Formula; Space group; Case; Theory; Reflectivity at 633 nm [%]; LSPR quality factor −ε′/ε″ (λ = 633 nm); L* value; a* (redness/greenness); CIELAB b*; CIELAB chroma
HfTiCl2 (hafnium titanium chloride); R3m, rhombohedral; wavelength: 633, thickness: 10; DFT (r2SCAN); 34; 0.00; 69; -9; 0.00; 9